## UBa2TlO6 (space group Fm-3m), no spin
r2SCAN+U results
heat of formation: -2.71 eV/atom